Formula, Space group, Method, Result
Ca3Ga2Sn4, C2/m, r2SCAN, partial DOS of Ca 3d states at EF per eV and Ca atom 0.24; partial DOS of Ga 4s states at EF per eV and Ga atom 0.023; partial DOS of Ga 4p states at EF per eV and Ga atom 0.20; partial DOS of Sn 5s states at EF per eV and Sn atom 0.023; partial DOS of Sn 5p states at EF per eV and Sn atom 0.48
La2RuAgIn, P21/m, r2SCAN, partial DOS of La 5d states at EF per eV and La atom 0.58; partial DOS of La 4f states at EF per eV and La atom 0.073; partial DOS of Ru 4d states at EF per eV and Ru atom 0.46; partial DOS of Ag 4d states at EF per eV and Ag atom 0.036; partial DOS of In 5s states at EF per eV and In atom 0.062; partial DOS of In 5p states at EF per eV and In atom 0.53
FeRhSe4, P2_1/c, r2SCAN, partial DOS of Fe 3d states at EF per eV and Fe atom 0.54; partial DOS of Rh 4d states at EF per eV and Rh atom 0.32; partial DOS of Se 4p states at EF per eV and Se atom 0.13
BaCaGaIr, R3m, r2SCAN+rVV10, partial DOS of Ba 5d states at EF per eV and Ba atom 0.59; partial DOS of Ca 3d states at EF per eV and Ca atom 0.35; partial DOS of Ir 5d states at EF per eV and Ir atom 0.36; partial DOS of Ga 4s states at EF per eV and Ga atom 0.053; partial DOS of Ga 4p states at EF per eV and Ga atom 0.61